Simulation summary

When AuO in C2/c is calculated with r²SCAN, the unit-cell volume (16 atoms) is 256.3 Å³.
When ZrTa3CrN5 in R3m is calculated with MACE-MPA-0 (machine-learned potential), the unit-cell volume (hexagonal axes, Z = 3) is 320.1 Å³.
We ran PET-OMat-S (machine-learned potential) on Ni4SiAs3 in P-6m2 and found that its unit-cell volume is 111.7 Å³ and its number of atoms in the cell is 8.
We ran HSE on Ca3Ni7Si2 in R-3m and found that its unit-cell volume (hexagonal axes) is 532.4 Å³ and its number of atoms in the cell is 36.
We ran r²SCAN on HgMg3Se4 in Amm2 and found that its unit-cell volume (16 atoms) is 432.8 Å³.
We ran DFT-LDA on NiP2O6 in P-31m (remark: not the ground state) and found that its unit-cell volume is 73.45 Å³ and its number of atoms in the cell is 9.
When InGa2Sb3 in Imm2 is calculated with r²SCAN, the unit-cell volume (12 atoms) is 370.1 Å³.
We ran r²SCAN on CrCoIrPdPtZn3 in P-4m2 and found that its unit-cell volume is 216.6 Å³, its number of atoms in the cell is 16 and its volume per atom is 13.54 Å³.